DFT results

Compound; Symmetry; Case; Method; Remark; Defect formation energy E^f for a mid-gap Fermi level [eV]
Ca2MgAs2; Cmc21; Mg vacancy, in the growth that favours it most; r2SCAN+rVV10 with HSE06 band edges; further charges may be stable; 1.21
orthorhombic SiSe₂; Ibam, No. 72; point defect F_Se, growth conditions most conducive to defect formation; r2SCAN+rVV10 with HSE06 band edges; -; 1.73
HgCd₃S₄; P4̄3m, No. 215; point defect Li_Hg, growth conditions most conducive to defect formation; r2SCAN+rVV10 with HSE06 band edges; -; 0.40
ferroelectric LiNbO3; R3c; interstitial H, in the growth that favours it most; r2SCAN with HSE06 band edges; -; -0.10
GeAt₄O₁₂; P1̄, No. 2; point defect N_O, 2i, frac. coords. 0.19 0.04 0.19, atomic μ fixed by the host's decomposition phases; r2SCAN with HSE06 band edges; further charges may be stable; 4.41
rhombohedral BaTiO₃; -; point defect V_O, growth conditions most conducive to defect formation; r2SCAN with HSE06 band edges; further charges may be stable; -2.46
Sr₂O(CN₂); R3̄m, No. 166; point defect S_N, growth conditions most conducive to defect formation; r2SCAN with HSE06 band edges; further charges may be stable; 4.02
Ag2GaBSe4; I-4; Mg on Ga's site, in the growth that favours it most; r2SCAN with HSE06 band edges; -; 0.05